{"formula": "Zr3AlC2 MAX phase", "sg": "P63/mmc", "xc": "DFT (r2SCAN)", "C11 [GPa]": 326, "C12 [GPa]": 75.6, "C13 [GPa]": 72.2, "C33 [GPa]": 267, "C44 [GPa]": 105}
{"formula": "FeSb3(PO4)6", "sg": "R3", "xc": "r2SCAN+U", "C15 [GPa]": 3.2}
{"formula": "Ba3ZnRuIrO9", "sg": "P-3m1", "xc": "DFT (r2SCAN)", "C11 [GPa]": 198, "C12 [GPa]": 87.5, "C13 [GPa]": 72.4, "C33 [GPa]": 211, "C44 [GPa]": 37.3, "C14 [GPa]": 1.9}
{"formula": "PdAgZn2", "sg": "P4/mmm", "xc": "DFT (r2SCAN)", "C11 [GPa]": 135, "C12 [GPa]": 126, "C13 [GPa]": 123, "C33 [GPa]": 130, "C44 [GPa]": 68.6, "C66 [GPa]": 69.5}
{"formula": "Si(SeO3)2", "sg": "P21/c", "xc": "DFT (r2SCAN)", "C11 [GPa]": 198, "C12 [GPa]": 37.7, "C13 [GPa]": 25.5, "C22 [GPa]": 54.9, "C23 [GPa]": 44.3, "C33 [GPa]": 82.2}
{"formula": "MnNbPdSe4", "sg": "Cm", "xc": "DFT (r2SCAN)", "C46 [GPa]": -6.9}
{"formula": "Cd4Te3S", "sg": "Pmn21", "xc": "r2SCAN+rVV10", "C44 [GPa]": 11.6, "C55 [GPa]": 11.7, "C66 [GPa]": 12.9}
{"formula": "Sc2FeZn6", "sg": "C2/m", "xc": "DFT (r2SCAN)", "C44 [GPa]": 40.9, "C55 [GPa]": 29.3, "C66 [GPa]": 45.5, "C15 [GPa]": -26.3, "C25 [GPa]": 18.4, "C35 [GPa]": 7.0}
{"formula": "CsTa3O6(SeO3)2", "sg": "P-3m1", "xc": "DFT (r2SCAN)", "C11 [GPa]": 204, "C12 [GPa]": 71.3, "C13 [GPa]": 23.5, "C33 [GPa]": 37.1, "C44 [GPa]": 18.1, "C14 [GPa]": 6.3}
{"formula": "C2H4AgN3S2", "sg": "P2_1/c", "xc": "r2SCAN+rVV10", "C46 [GPa]": 3.3}
{"formula": "Nb", "sg": "Cccm", "xc": "DFT (r2SCAN)", "C11 [GPa]": 200, "C12 [GPa]": 177, "C13 [GPa]": 130, "C22 [GPa]": 213, "C23 [GPa]": 131, "C33 [GPa]": 244}
{"formula": "AuAlTe2", "sg": "Cc", "xc": "r2SCAN+rVV10", "C44 [GPa]": 11.9, "C55 [GPa]": 17.8, "C66 [GPa]": 10.7, "C15 [GPa]": -5.8, "C25 [GPa]": -3.3, "C35 [GPa]": -3.6}
{"formula": "Ca4NiZn3", "sg": "Pmm2", "xc": "DFT (r2SCAN)", "C11 [GPa]": 46.5, "C12 [GPa]": 26.9, "C13 [GPa]": 30.3, "C22 [GPa]": 64.2, "C23 [GPa]": 29.2, "C33 [GPa]": 48.3}
{"formula": "LiSn", "sg": "P2/m", "xc": "DFT (r2SCAN)", "C11 [GPa]": 60.8, "C12 [GPa]": 20.4, "C13 [GPa]": 22.3, "C22 [GPa]": 88.5, "C23 [GPa]": 25.3, "C33 [GPa]": 62.2}
{"formula": "BaPtS6", "sg": "P-1", "xc": "r2SCAN+rVV10", "C24 [GPa]": 3.9, "C25 [GPa]": -1.7, "C26 [GPa]": -5.6, "C34 [GPa]": 3.3, "C35 [GPa]": -3.5, "C36 [GPa]": -0.2}
{"formula": "Y2Mn2Si2C", "sg": "C2/m", "xc": "DFT (r2SCAN)", "C11 [GPa]": 199, "C12 [GPa]": 64.2, "C13 [GPa]": 28.4, "C22 [GPa]": 160, "C23 [GPa]": 92.7, "C33 [GPa]": 173}